{"formula": "V3OF7", "sg": "C2221", "xc": "r²SCAN+U", "effective density of valence states at 300 K [per cm³]": 7.3e+20, "distance to the next valence band of its spin [eV]": 0.00}
{"formula": "CoPtF6", "sg": "R-3", "xc": "r²SCAN+U", "effective density of valence states at 300 K [per cm³]": 2.1e+21, "distance to the next valence band of its spin [eV]": 0.00, "distance to the valence top of the other spin [eV]": 0.22}
{"formula": "Li3Mn4PaO12", "sg": "Im-3", "xc": "r²SCAN+U", "effective density of valence states at 300 K [per cm³]": 9.6e+20, "distance to the next valence band of its spin [eV]": 0.00, "distance to the valence top of the other spin [eV]": 0.21}
{"formula": "NaPuMoO4(SO4)", "sg": "I-4", "xc": "DFT (r2SCAN)", "effective density of valence states at 300 K [per cm³]": 1.8e+21, "distance to the next valence band of its spin [eV]": 0.18, "distance to the valence top of the other spin [eV]": 2.89}
{"formula": "AmBrCl2", "sg": "Pm", "xc": "r²SCAN+rVV10", "effective density of valence states at 300 K [per cm³]": 3.2e+20, "distance to the next valence band of its spin [eV]": 0.02, "distance to the valence top of the other spin [eV]": 0.63}
{"formula": "InCrVCl6", "sg": "P312", "xc": "r²SCAN+U+rVV10", "effective density of valence states at 300 K [per cm³]": 6.7e+19, "distance to the next valence band of its spin [eV]": 0.16, "distance to the valence top of the other spin [eV]": 0.74}
{"formula": "YZr4O9", "sg": "P1", "xc": "DFT (r2SCAN)", "effective density of valence states at 300 K [per cm³]": 1.5e+20}
{"formula": "K2NiZr2F12·6H2O", "sg": "P21/c", "xc": "r²SCAN+U", "effective density of valence states at 300 K [per cm³]": 7.4e+20, "distance to the next valence band of its spin [eV]": 0.00, "distance to the valence top of the other spin [eV]": 0.28}